Simulation summary

At the PBE+D4 level, Ba6PNBi2 (P-6m2) (2 + 2 superlattice) shows an effective mass of electrons of 0.31 m0.

At the rev-vdW-DF2 level, CdZnS2 (P63mc) shows an effective mass of electrons of 0.14 m0.

At the DFT (r2SCAN) level, Ag2SrGeS4 (I222) shows an effective mass of electrons of 0.28 m0.

According to DFT-LDA, Ga3P2As (Cm) has an effective mass of electrons of 0.16 m0.

At the rev-vdW-DF2 level, B1 magnesium oxide (+1.6% [001] uniaxial strain) shows an effective mass of electrons of 0.34 m0.

According to r²SCAN+D4, ScOBr (Pmmn) has an effective mass of electrons of 1.76 m0.

According to DFT-LDA, TiOS (P213) has an effective mass of electrons of 1.01 m0.

According to DFT (r2SCAN), bismuth sulfoiodide (BiSI) (Pmmn) has an effective mass of electrons of 0.18 m0.